First-principles data

When Pb3BrCl5 (space group C2/m) is calculated with r2SCAN+rVV10, the unit cell volume is 1208 Å³, the number of formula units Z is 4 and the volume per atom is 33.55 Å³.
We ran MACE-MPA-0 (machine-learned potential) on Ir5RhCo8 (space group C2) and found that its cell volume (Z = 2) is 355.1 Å³ and its volume per atom is 12.68 Å³.
We ran PET-OMat-S (machine-learned potential) on In4AlP4Bi (space group Imm2) and found that its unit cell volume is 549.3 Å³, its number of formula units Z is 2 and its volume per atom is 27.46 Å³.
We ran r2SCAN+rVV10 on Cu2SiTe2Se (space group Imm2) and found that its unit cell volume (12 atoms) is 285.8 Å³.
We ran r2SCAN on TiPd2Al (space group P63/mmc) and found that its volume of the conventional unit cell (Z = 2) is 126.5 Å³ and its volume per atom is 15.81 Å³.
When CsTaOBrCl3 (space group P1) is calculated with PBEsol, the cell volume is 199.9 Å³, the number of atoms in the cell is 7 and the volume per atom is 28.55 Å³.
We ran r2SCAN+rVV10 on K2CeSc2S6 (space group C2/m) and found that its volume of the conventional unit cell (Z = 2) is 568.5 Å³ and its volume per atom is 25.84 Å³.
We ran r2SCAN+U+rVV10 on CoSnF7 (space group P42/mmc) and found that its cell volume (18 atoms) is 285.8 Å³.
When LiHfRh4Zn2 (space group P4/mmm) is calculated with PBEsol, the conventional cell volume is 111.9 Å³, the number of formula units Z is 1 and the volume per atom is 13.99 Å³.
When K2Mn4O9 (space group P42/m) is calculated with PBE+U, the unit cell volume is 478.2 Å³ and the number of formula units Z is 2.
We ran PBE on Mn3CuZn4 (space group Im-3m) and found that its conventional cell volume is 218.2 Å³ and its number of atoms in the cell is 16.
We ran r2SCAN on Ag3Cd2Al3O8 (space group P-4) and found that its volume of the conventional unit cell is 215.4 Å³ and its number of atoms in the cell is 16.
We ran HSE06 on Nb2MoRu4Rh (space group P4/mmm) and found that its conventional cell volume (Z = 1) is 116.5 Å³ and its volume per atom is 14.56 Å³.
When ScNi2Al4 (space group Pnma) is calculated with r2SCAN, the unit-cell volume (28 atoms) is 413.3 Å³.
We ran PBEsol on SrMg2Sn2 (space group I4/mmm) and found that its cell volume V (Z = 2) is 282.5 Å³.
When Ga2Al3NP4 (space group R3m) is calculated with PBEsol, the cell volume V (hexagonal axes, Z = 3) is 545.5 Å³.
When TiGe (space group F-43m) is calculated with r2SCAN, the conventional cell volume (8 atoms) is 197.8 Å³.
We ran r2SCAN on Cr5Ru3 (space group P4/mmm) and found that its unit cell volume is 98.39 Å³ and its number of atoms in the cell is 8.
When Ag3Au2In2 (space group C2/m) is calculated with r2SCAN, the unit cell volume is 262.9 Å³ and the number of atoms in the cell is 14.
We ran r2SCAN on Co2NiCu (space group P3m1) and found that its conventional cell volume is 43.36 Å³, its number of formula units Z is 1 and its volume per atom is 10.84 Å³.
When Hf7W6O30 (space group P3) is calculated with r2SCAN, the unit cell volume is 590.0 Å³ and the number of formula units Z is 1.
When ZrSn3S7Te (space group P3m1) is calculated with rev-vdW-DF2, the unit-cell volume (Z = 1) is 288.5 Å³ and the volume per atom is 24.04 Å³.
We ran LDA on Ir2B3 (space group P63/mmc) and found that its cell volume V is 99.70 Å³, its number of formula units Z is 2 and its volume per atom is 9.970 Å³.
When PdC10N2H8I2Cl2 (space group P-1) is calculated with r2SCAN+rVV10, the cell volume V is 336.8 Å³, the number of formula units Z is 1 and the volume per atom is 13.47 Å³.
We ran PBE on NdNiGa4 (space group Cmcm) and found that its cell volume V (24 atoms) is 433.2 Å³.
We ran r2SCAN on Sn8GeC7 (space group P-4) and found that its unit cell volume is 333.3 Å³, its number of formula units Z is 1 and its volume per atom is 20.83 Å³.
When Co3Pt2Si5 (space group C2/m) is calculated with r2SCAN, the unit cell volume (20 atoms) is 248.1 Å³.
When ThCoGe2 (space group Immm) is calculated with r2SCAN, the volume of the unit cell is 593.0 Å³ and the number of atoms in the cell is 32.
We ran MACE-MPA-0 (machine-learned potential) on LiIrGa2 (space group Fm-3m) and found that its conventional cell volume (Z = 4) is 223.5 Å³.
We ran SevenNet-l3i5 (machine-learned potential) on BaPdGe3 (space group I4mm) and found that its unit cell volume is 225.4 Å³ and its number of formula units Z is 2.
When CaP6 (space group Pm-3m) is calculated with PBEsol, the conventional cell volume is 180.5 Å³ and the number of atoms in the cell is 7.
We ran PET-MAD-S 1.6 (machine-learned potential) on CaF2 (space group Pnma) and found that its unit cell volume (Z = 4) is 147.7 Å³.